Within r2SCAN meta-GGA, Hf2ZnGa3 in Cmmm is found to have an energy above the hull (EAH) of 31 meV per atom, an E_coh per atom of 4.25 eV/atom, a density of states at the Fermi level of 0.35 per eV per atom, a γ_band of 4.98 mJ/(mol K²), a crystallographic density Dx of 10.28 g/cm^3 and a formation energy per atom including spin-orbit coupling of -0.465 eV/atom.
LaCu2SnN in Cmcm was studied in r2SCAN meta-GGA, where its energy above the hull (EAH) equals 70 meV per atom, its E_coh per atom equals 4.50 eV/atom, its density of states at the Fermi level equals 0.26 per eV per atom, its γ_band equals 3.05 mJ/(mol K²), its crystallographic density Dx equals 7.53 g/cm^3 and its formation energy per atom including spin-orbit coupling equals -0.542 eV/atom.
Within r2SCAN meta-GGA, Rh6HfGe4 in #187 is found to have an energy above the hull (EAH) of 60 meV per atom, an E_coh per atom of 5.60 eV/atom, a density of states at the Fermi level of 0.37 per eV per atom, a γ_band of 9.6 mJ/(mol K²), a crystallographic density Dx of 10.94 g/cm^3 and a formation energy per atom including spin-orbit coupling of -0.636 eV/atom.
SrCuSe2O6 in #15 was studied in r2SCAN meta-GGA, where its molar heat capacity at constant volume at 50 K equals 47 J/(mol K), its molar heat capacity at constant volume at 100 K equals 101 J/(mol K), its molar heat capacity at constant volume at 200 K equals 160 J/(mol K), its molar heat capacity at constant volume at 298 K equals 193 J/(mol K), its molar heat capacity at constant volume at 600 K equals 231 J/(mol K) and its molar heat capacity at constant volume at 1000 K equals 242 J/(mol K).
Within PBEsol+DMFT, NiAs-type niobium monosulfide (NbS) in #194 is found to have an electronic heat capacity coefficient of 3.622 mJ/(mol K²).
Within r2SCAN meta-GGA, Sc4FeIr3 in I4/mmm is found to have an energy above the hull (EAH) of 48 meV per atom, an E_coh per atom of 6.11 eV/atom, a density of states at the Fermi level of 0.24 per eV per atom, a γ_band of 4.56 mJ/(mol K²), a crystallographic density Dx of 10.16 g/cm^3 and a formation energy per atom including spin-orbit coupling of -0.833 eV/atom.
Mg4MnTe4Se in I-4 was studied in r2SCAN+rVV10, where its molar heat capacity at constant volume at 50 K equals 92 J/(mol K), its molar heat capacity at constant volume at 100 K equals 161 J/(mol K), its molar heat capacity at constant volume at 200 K equals 218 J/(mol K), its molar heat capacity at constant volume at 298 K equals 234 J/(mol K), its molar heat capacity at constant volume at 600 K equals 245 J/(mol K) and its molar heat capacity at constant volume at 1000 K equals 248 J/(mol K).
Within r2SCAN meta-GGA, Al3Zn2La3 in #63 is found to have an energy above the hull (EAH) of 23 meV per atom, an E_coh per atom of 3.64 eV/atom, a density of states at the Fermi level of 0.35 per eV per atom, a γ_band of 6.64 mJ/(mol K²) and a crystallographic density Dx of 5.30 g/cm^3.